Computed values

compound	symmetry	functional	σ_abs/V for a small spherical nanoparticle in water at λ = 400–700 nm [μm²/μm³]	σ_abs/V for a small spherical nanoparticle in water at λ = 700–1350 nm [μm²/μm³]
Ir₅RhB₄	No. 12	r²SCAN	17	5.4